Simulation summary

optB88-vdW gives palladium diantimonide (Pnnm) a volume of the unit cell of 147.4 Å³ and a number of formula units Z of 2.
r2SCAN gives Nb2RuAg (P4/mmm) a volume of the unit cell of 66.97 Å³ and a number of atoms in the cell of 4.
LDA gives InSc2Te2Y (P4mm) a volume of the unit cell of 148.7 Å³ and a number of formula units Z of 1.
PET-OMAD-S+D3(BJ) (machine-learned potential) gives AsGeSe (C2/m) a volume of the unit cell of 265.5 Å³ and a number of formula units Z of 4.
PBEsol predicts that Y3NiIn2Ga3 (P-62m) has a volume of the unit cell of 185.1 Å³, a number of atoms in the cell of 9 and a volume per atom of 20.57 Å³.
r2SCAN+rVV10 predicts that BrITh (P2_1/m) has a volume of the unit cell (Z = 2) of 198.0 Å³ and a volume per atom of 33.00 Å³.
HSE06 predicts that ordered In1.5Al0.5O3 (Ia-3) has a volume of the unit cell of 949.6 Å³ and a number of atoms in the cell of 80.
PBEsol gives La2TeH4 (R-3m) a volume of the unit cell (hexagonal axes) of 336.0 Å³ and a number of formula units Z of 3.